Simulation summary

Q: What does r2SCAN meta-GGA give for SrPdTeO6 (P312)?
A: The ΔHf is -1.52 eV per atom.

Task: estimate the r2SCAN meta-GGA result for Sr3Rh2Sn4 (C2/m).
Answer: ΔHf -0.69 eV per atom

Task: estimate the HSE06 hybrid DFT result for Sn2Si2CGe3 (Cmm2) (remark: doubtful: it includes the strain energy of another functional's geometry).
Answer: ΔHf 0.36 eV per atom

Task: estimate the r2SCAN meta-GGA result for YHf3N4 (P63/mmc).
Answer: ΔHf -1.91 eV per atom

Task: estimate the r2SCAN+rVV10 result for K2Cd2PuTe4 (C2/m).
Answer: ΔHf -0.98 eV per atom

Q: What does r2SCAN+rVV10 give for C15H16N4O2 (P-1)?
A: The ΔHf is -0.17 eV per atom.

Q: What does r2SCAN meta-GGA give for Sr7Ga4HfTa4O24 (R3)?
A: The ΔHf is -3.03 eV per atom.

Task: estimate the r2SCAN meta-GGA result for Ba2NpO2(PO4)2 (C2/m).
Answer: ΔHf -3.04 eV per atom

Q: What does r2SCAN+rVV10 give for RbGeAs (R3m)?
A: The ΔHf is -0.38 eV per atom.

Q: What does HSE06 hybrid DFT give for TaW6Mo (P4/mmm)?
A: The ΔHf is -0.06 eV per atom.

Q: What does r2SCAN+rVV10 give for Na3AlTe3 (P21/c)?
A: The ΔHf is -0.96 eV per atom.

Task: estimate the r2SCAN meta-GGA result for IrZn3 (I4/mmm).
Answer: ΔHf -0.26 eV per atom

Task: estimate the r2SCAN meta-GGA result for Y3Mg3CuAu2 (P-62m).
Answer: ΔHf -0.57 eV per atom

Q: What does r2SCANh give for Zr7SnO8Se8 (R3)?
A: The ΔHf is -2.43 eV per atom.

Q: What does r2SCAN+D3(BJ) give for TiSnPtSe6 (P3m1)?
A: The ΔHf is -0.71 eV per atom.

Q: What does DFT (PBEsol) give for LaFe2AlO6 (P4/mmm) (remark: doubtful)?
A: The ΔHf is -1.79 eV per atom.

Q: What does r2SCAN+rVV10 give for Rb4CePu3S8 (R-3m)?
A: The ΔHf is -2.00 eV per atom.

Q: What does r2SCAN meta-GGA give for Ca2CrAl3 (P6_3/mmc)?
A: The ΔHf is -0.27 eV per atom.

Q: What does r2SCAN+rVV10 give for TiSnWO7 (P-1)?
A: The ΔHf is -2.52 eV per atom.

Task: estimate the MS2 result for CaInSeS (R3m) (remark: doubtful: it includes the strain energy of another functional's geometry).
Answer: ΔHf -1.17 eV per atom

Task: estimate the r2SCAN+U result for MgMn5O8 (I-4m2).
Answer: ΔHf -2.20 eV per atom

Task: estimate the DFT (PBEsol) result for FeAu3Cu (C2/c).
Answer: ΔHf 0.08 eV per atom

Q: What does OFR2 give for SrSnSeTe (Pmm2)?
A: The ΔHf is -1.14 eV per atom.

Q: What does r2SCAN meta-GGA give for K2SnF6 (P42/mnm)?
A: The ΔHf is -2.97 eV per atom.

Q: What does HSE06 hybrid DFT give for La3Ge (I4/mmm) (remark: doubtful: it includes the strain energy of another functional's geometry)?
A: The ΔHf is -0.34 eV per atom.

Q: What does DFT (PBEsol) give for Ru5ZnAl7 (I4mm)?
A: The ΔHf is -0.59 eV per atom.

Q: What does r2SCAN meta-GGA give for Cs2K7Ti4HF26 (Cm)?
A: The ΔHf is -3.38 eV per atom.

Q: What does RPA@r2SCAN give for HfSeH2 (I4mm)?
A: The ΔHf is -0.75 eV per atom.

Q: What does revPBE give for PbFe12O19 (P63/mmc)?
A: The ΔHf is -1.14 eV per atom.

As measured, CaH2 (Pnma) has a formation enthalpy of -186.2 kJ/mol (298 K).
Task: estimate the HSE06 hybrid DFT result for CaH2 (Fm-3m).
Answer: ΔHf -0.59 eV per atom

Q: What does r2SCAN meta-GGA give for Sr6(BP4O16)(PO4) (I-4c2)?
A: The ΔHf is -3.04 eV per atom.

Task: estimate the HSE06 hybrid DFT result for ScGa2AlSb4 (C2/m).
Answer: ΔHf -0.18 eV per atom